Computed values

| Crystal | Space group | Functional | Remark | Result |
|---|---|---|---|---|
| monoclinic Ho2Fe17C | C2/m, No. 12 | DFT-PBE | - | volume of the unit cell (40 atoms) 517.6 Å³ |
| trigonal Co2Pt | P-3m1, No. 164 | DFT-PBEsol | - | conventional cell volume 36.94 Å³; number of atoms in the cell 3 |
| monoclinic RbK2Ag3C6 | C2/m, No. 12 | DFT-PBEsol | - | unit-cell volume (24 atoms) 579.2 Å³ |
| Li6B5 | P-6m2 | DFT-PBE | - | volume of the unit cell 109.0 Å³; number of formula units Z 1 |
| rhombohedral ordered In0.25Al0.75As | R3m, No. 160 | DFT-PBEsol | - | unit cell volume (hexagonal axes, 24 atoms) 580.1 Å³; volume per atom 24.17 Å³ |
| monoclinic C20H22O6 | C2, No. 5 | r2SCAN+rVV10 | - | unit cell volume 801.6 Å³; number of atoms in the cell 96; volume per atom 8.350 Å³ |
| monoclinic InGaNAs | Cm, No. 8 | PET-OMAD-S (machine-learned potential) | - | volume of the unit cell 300.1 Å³; number of atoms in the cell 16 |
| monoclinic AgAlW2O8 | P2/c, No. 13 | DFT-PBEsol | - | unit cell volume 273.3 Å³; number of atoms in the cell 24; volume per atom 11.39 Å³ |
| CoNiAl2 | P4/mmm | DFT-r2SCAN | - | volume of the conventional unit cell (4 atoms) 46.02 Å³ |
| hexagonal Gd2AuAs2 | P63/mmc, No. 194 | DFT-r2SCAN | - | unit cell volume 232.8 Å³; number of atoms in the cell 10 |
| monoclinic double perovskite Sr2CaMoO6 | - | DFT-PBE | - | unit-cell volume (Z = 2) 282.2 Å³ |
| δ-erbium(III) sulfide | - | AM05 | - | conventional cell volume (Z = 6) 674.4 Å³; volume per atom 22.48 Å³ |
| CaMgAsH | P4/nmm | DFT-HSE06 | - | unit cell volume (8 atoms) 147.5 Å³; volume per atom 18.44 Å³ |
| tetragonal Ba2TiO3F2 | P4/nmm, No. 129 | DFT-r2SCAN | - | cell volume V 249.9 Å³; number of formula units Z 2 |
| rhombohedral ordered CuSn0.5Si0.5O3 | R3, No. 146 | DFT-PBEsol | - | volume of the conventional unit cell (hexagonal axes, 30 atoms) 301.6 Å³ |
| hexagonal AuSb | P63/mmc, No. 194 | DFT (LDA) | - | unit cell volume 90.66 Å³; number of atoms in the cell 4; volume per atom 22.66 Å³ |
| antiperovskite Y3SnC | - | rSCAN | - | cell volume 116.2 Å³; number of atoms in the cell 5 |
| tetragonal AgSb2PSe2 | I-4m2, No. 119 | DFT-r2SCAN | - | cell volume V 320.7 Å³; number of formula units Z 2 |
| CuAlTe2 | Pm | rev-vdW-DF2+U | doubtful | unit cell volume 106.1 Å³; number of atoms in the cell 4; volume per atom 26.52 Å³ |
| monoclinic Cs2NH5 | Cm, No. 8 | DFT-HSE06 | - | volume of the conventional unit cell 341.6 Å³; number of atoms in the cell 16 |
| rhombohedral Ca3MnSc3Se8 | R-3m, No. 166 | DFT-r2SCAN | - | conventional cell volume (hexagonal axes) 1077 Å³; number of formula units Z 3; volume per atom 23.94 Å³ |
| tetragonal Na2ZnTiO4 | I-4, No. 82 | DFT-r2SCAN | - | unit cell volume 217.6 Å³; number of formula units Z 2 |
| orthorhombic Rb2PdClF2Br | Amm2, No. 38 | DFT-PBEsol | - | unit-cell volume 348.2 Å³; number of atoms in the cell 14 |
| rhombohedral Mn3Co2 | R-3m, No. 166 | DFT-r2SCAN | - | unit-cell volume (hexagonal axes) 184.9 Å³; number of atoms in the cell 15 |